{"formula": "LaPbSbO6", "sg": "P312", "case": "at 20 GPa", "xc": "DFT (r2SCAN)", "volumetric strain [%]": -12.22}